Calculated properties

K3Y3ThTe8 (R-3m) | r²SCAN+rVV10 | principal EFG component V_zz at the Th site: 3.30 ×10²¹ V/m² | electric field gradient asymmetry η at the thorium nucleus: 0.00 | Th quadrupolar coupling magnitude: 248 MHz | highest Th NQR frequency: 74.5 MHz
EuAg2Al3 (P6/mmm) | r²SCAN | principal EFG component V_zz at the Eu site: 6.94 ×10²¹ V/m² | electric field gradient asymmetry η at the europium nucleus: 0.00 | Eu quadrupolar coupling magnitude: 151 MHz | highest Eu NQR frequency: 45.4 MHz | principal EFG component V_zz at the Ag site: -4.51 ×10²¹ V/m² | electric field gradient asymmetry η at the silver nucleus: 0.00
Sc2Zn15Ga2 (R-3m) | r²SCAN | principal EFG component V_zz at the Sc site: 0.81 ×10²¹ V/m² | electric field gradient asymmetry η at the scandium nucleus: 0.00 | Sc quadrupolar coupling magnitude: 4.30 MHz | highest Sc NQR frequency: 0.922 MHz | principal EFG component V_zz at the Ga site: -7.09 ×10²¹ V/m² | electric field gradient asymmetry η at the gallium nucleus: 0.00
YHfCo2Zn (Imm2) | r²SCAN | principal EFG component V_zz at the Y site: 1.72 ×10²¹ V/m² | electric field gradient asymmetry η at the yttrium nucleus: 0.57 | principal EFG component V_zz at the Hf site: -11.5 ×10²¹ V/m² | electric field gradient asymmetry η at the hafnium nucleus: 0.91 | Hf quadrupolar coupling magnitude: 934 MHz | highest Hf NQR frequency: 182 MHz
SrRhPdSnSb (P4/nmm) | r²SCAN | principal EFG component V_zz at the Pd site: 2.76 ×10²¹ V/m² | electric field gradient asymmetry η at the palladium nucleus: 0.00 | Pd quadrupolar coupling magnitude: 44.0 MHz | highest Pd NQR frequency: 13.2 MHz | principal EFG component V_zz at the Sn site: -5.48 ×10²¹ V/m² | electric field gradient asymmetry η at the tin nucleus: 0.00
Ti2NiPd (Pm) | r²SCAN | principal EFG component V_zz at the Ni site: -0.71 ×10²¹ V/m² | electric field gradient asymmetry η at the nickel nucleus: 0.34 | Ni quadrupolar coupling magnitude: 2.79 MHz | highest Ni NQR frequency: 1.42 MHz | principal EFG component V_zz at the Pd site: -0.90 ×10²¹ V/m² | electric field gradient asymmetry η at the palladium nucleus: 0.67
CsVO3 (Pbcm) | r²SCAN | principal EFG component V_zz at the Cs site: -2.67 ×10²¹ V/m² | electric field gradient asymmetry η at the cesium nucleus: 0.28 | Cs quadrupolar coupling magnitude: 0.222 MHz | highest Cs NQR frequency: 0.047 MHz | principal EFG component V_zz at the V site: -3.82 ×10²¹ V/m² | electric field gradient asymmetry η at the vanadium nucleus: 0.79
NaSr3BiO6 (R-3c) | r²SCAN | principal EFG component V_zz at the O site: 8.46 ×10²¹ V/m² | electric field gradient asymmetry η at the oxygen nucleus: 0.11 | O quadrupolar coupling magnitude: 5.23 MHz | highest O NQR frequency: 1.57 MHz
CsYInSe3 (P21/m) | r²SCAN+rVV10 | principal EFG component V_zz at the In site: -2.64 ×10²¹ V/m² | electric field gradient asymmetry η at the indium nucleus: 1 | In quadrupolar coupling magnitude: 49.2 MHz | highest In NQR frequency: 7.50 MHz
KIn2AcI6 (R3) | r²SCAN+rVV10 | principal EFG component V_zz at the K site: 0.79 ×10²¹ V/m² | electric field gradient asymmetry η at the potassium nucleus: 0.00 | K quadrupolar coupling magnitude: 1.15 MHz | highest K NQR frequency: 0.573 MHz | principal EFG component V_zz at the Ac site: 1.55 ×10²¹ V/m² | electric field gradient asymmetry η at the actinium nucleus: 0.00
YAgO (Cmce) | r²SCAN | principal EFG component V_zz at the Ag site: 14.4 ×10²¹ V/m² | electric field gradient asymmetry η at the silver nucleus: 0.17 | principal EFG component V_zz at the Y site: 1.39 ×10²¹ V/m² | electric field gradient asymmetry η at the yttrium nucleus: 0.23 | principal EFG component V_zz at the O site: 1.02 ×10²¹ V/m² | electric field gradient asymmetry η at the oxygen nucleus: 0.04
C15H9I2N (P-1) | r²SCAN+rVV10 | principal EFG component V_zz at the N site: -8.57 ×10²¹ V/m² | electric field gradient asymmetry η at the nitrogen nucleus: 0.07 | N quadrupolar coupling magnitude: 4.24 MHz | highest N NQR frequency: 3.25 MHz
Hf2ZrTaN4 (P2/m) | r²SCAN | principal EFG component V_zz at the Zr site: -0.91 ×10²¹ V/m² | electric field gradient asymmetry η at the zirconium nucleus: 0.19 | Zr quadrupolar coupling magnitude: 3.88 MHz | highest Zr NQR frequency: 1.15 MHz | principal EFG component V_zz at the Ta site: 1.99 ×10²¹ V/m² | electric field gradient asymmetry η at the tantalum nucleus: 0.95
Gd2YMg3Pd2Au (Amm2) | r²SCAN | principal EFG component V_zz at the Pd site: 8.28 ×10²¹ V/m² | electric field gradient asymmetry η at the palladium nucleus: 0.19 | Pd quadrupolar coupling magnitude: 132 MHz | highest Pd NQR frequency: 39.3 MHz
Sr3Mg2Cu2P4 (P-3m1) | r²SCAN | principal EFG component V_zz at the Mg site: 0.54 ×10²¹ V/m² | electric field gradient asymmetry η at the magnesium nucleus: 0.00 | Mg quadrupolar coupling magnitude: 2.59 MHz | highest Mg NQR frequency: 0.777 MHz | principal EFG component V_zz at the Cu site: 11.1 ×10²¹ V/m² | electric field gradient asymmetry η at the copper nucleus: 0.00
Ca2Sn3 (Cmce) | r²SCAN | principal EFG component V_zz at the Ca site: -0.46 ×10²¹ V/m² | electric field gradient asymmetry η at the calcium nucleus: 0.57 | Ca quadrupolar coupling magnitude: 0.458 MHz | highest Ca NQR frequency: 0.095 MHz